At the DFT-r2SCAN level, AuCuSn2 in #156 shows a cell volume V (Z = 3) of 249.0 Å³. According to DFT-PBEsol, Ga4PSb3 in Cm has a unit cell volume of 419.9 Å³ and a number of formula units Z of 2. According to DFT-r2SCAN, In6AlAs6Bi in R3m has a conventional cell volume (hexagonal axes) of 1217 Å³ and a number of atoms in the cell of 42. At the PET-OMAD-S (machine-learned potential) level, Cd2ZrN2 in #164 shows a cell volume (Z = 1) of 72.32 Å³. At the DFT-r2SCAN level, Sc2AlBN4 in Pm shows a unit cell volume (8 atoms) of 82.19 Å³. According to r²SCAN+rVV10, AgCu2AsO4 in #2 has a cell volume V of 995.2 Å³ and a number of formula units Z of 10. At the rigid-ion Morse (force field) level, Sr4TiSnO8 in C2/m (remark: doubtful) shows a cell volume (28 atoms) of 403.3 Å³. At the DFT-r2SCAN level, AgF in #194 shows a cell volume of 56.72 Å³, a number of atoms in the cell of 4 and a volume per atom of 14.18 Å³. According to DFT-r2SCAN, Ba2Au3ZnSn4 in #115 has a cell volume (Z = 1) of 261.0 Å³. According to DFT-PBEsol, FeCoB2 in #38 has a unit cell volume of 61.13 Å³, a number of atoms in the cell of 8 and a volume per atom of 7.641 Å³. According to rev-vdW-DF2, 2H-WSSe in P63mc has a cell volume (6 atoms) of 115.3 Å³. At the SevenNet-0 (machine-learned potential) level, Mn4Co8Pb3Sb in #221 shows a unit cell volume of 224.1 Å³, a number of atoms in the cell of 16 and a volume per atom of 14.00 Å³. At the DFT-HSE06 level, TiVW in I4mm shows a unit cell volume of 91.23 Å³ and a number of formula units Z of 2. According to r²SCAN+rVV10, LiCuZrTe3 in C2/m has a conventional cell volume (Z = 4) of 625.4 Å³ and a volume per atom of 26.06 Å³. According to r²SCAN+rVV10, Sc5SbSe4 in Immm has a volume of the conventional unit cell of 423.2 Å³ and a number of formula units Z of 2. According to r²SCAN-L, C40 VSi2 in P6422 has a volume of the conventional unit cell (Z = 3) of 113.1 Å³. According to DFT-r2SCAN, Co2Ni13 in #2 has a conventional cell volume (15 atoms) of 157.9 Å³ and a volume per atom of 10.53 Å³. At the r²SCAN+rVV10 level, GdBrCl in #186 shows a unit cell volume (6 atoms) of 166.7 Å³ and a volume per atom of 27.79 Å³. According to DFT-r2SCAN, Rh2InSn3 in Fmm2 has a cell volume (24 atoms) of 472.0 Å³. At the DFT-r2SCAN level, V2Ni5Ru in #55 shows a volume of the unit cell (Z = 2) of 181.0 Å³. According to DFT (LDA), Be5Sc in #191 has a cell volume of 59.53 Å³ and a number of formula units Z of 1. At the DFT-r2SCAN level, NaBiSiO5 in P-1 shows a conventional cell volume (16 atoms) of 204.0 Å³ and a volume per atom of 12.75 Å³. According to DFT-HSE06, Ta3W5 in #25 has a unit cell volume (Z = 1) of 134.3 Å³. At the DFT-r2SCAN level, MgCu2-type SrPt2 shows a unit-cell volume of 478.3 Å³ and a number of atoms in the cell of 24.